Simulation summary

compound	symmetry	system	theory	remark	result
C30H24Cl6N4O8Zn2	P-1	-	r2SCAN+rVV10	-	heat of formation -0.30 eV per atom
Bi4Sb2Se3Te6	P3m1	neutral Bi-on-Sb antisite (next to 3 Se and 3 Te), 60-atom cell, from the pure elements	vdW-DF-cx	doubtful: it includes the strain energy of another functional's geometry	formation enthalpy -0.31 eV
BaNa2SiSe4	I-42m	-	rSCAN	-	calculated band-gap energy 2.65 eV
BiSb3S3	R-3m	-	optB88-vdW	-	near-Fermi-level density of states (DOS, window half-width ≈ 0.4 eV) 0.099 states/eV per atom